Compound; Space group; Functional; Result
Pd-Be compound PdBe2; No. 139; r2SCAN; "unit cell volume (6 atoms) 61.68 Å³; volume per atom 10.28 Å³"
Ca4MnO5 (calcium manganese oxide); No. 12; r²SCAN+U; unit cell volume (20 atoms) 263.8 Å³
scheelite-type sodium bismuth tungstate; No. 82; r2SCAN; "cell volume V (24 atoms) 317.5 Å³; volume per atom 13.23 Å³"
HfWO5 (hafnium tungsten oxide); No. 6; PBE; "unit cell volume (Z = 1) 98.33 Å³; volume per atom 14.05 Å³"
Mg4Bi2N (magnesium bismuth nitride); No. 139; PET-OMat-S (machine-learned potential); "volume of the conventional unit cell 293.8 Å³; number of formula units Z 2"
Cr3GeC; No. 63; r2SCAN; conventional cell volume (20 atoms) 236.0 Å³
La2Rh4GaSb3 (lanthanum rhodium gallium antimonide); No. 115; r2SCAN; "volume of the unit cell (10 atoms) 209.9 Å³; volume per atom 20.99 Å³"
SrZrSb (strontium zirconium antimonide); No. 139; PBEsol; "volume of the unit cell 340.6 Å³; number of atoms in the cell 12; volume per atom 28.39 Å³"
Zn2TeSe; No. 160; HSE06+D3; "volume of the unit cell (hexagonal axes) 297.8 Å³; number of formula units Z 3"
Ni3As (nickel arsenide); No. 194; PBEsol; "cell volume V 88.91 Å³; number of formula units Z 2"
KNaAu2O4 (potassium sodium gold oxide); No. 47; r²SCAN+rVV10; "cell volume 127.1 Å³; number of formula units Z 1; volume per atom 15.89 Å³"
reedmergnerite (NaSi3BO8); -; r2SCAN; "volume of the conventional unit cell 294.1 Å³; number of atoms in the cell 26; volume per atom 11.31 Å³"